Task: estimate the r²SCAN, with a whole hole result for Nb4CoSi in P4/mcc (element: Si, hole: whole).
Answer: Si K-edge E0 (first inflection, FCH) 1838.7 eV, position of the first Si K-edge XANES peak (full core hole) 1844.2 eV, cross-section σ at the first silicon K-edge NEXAFS peak with a full 1s hole 0.200 Mb and energy of the strongest Si K-edge peak (full core hole) 1844.2 eV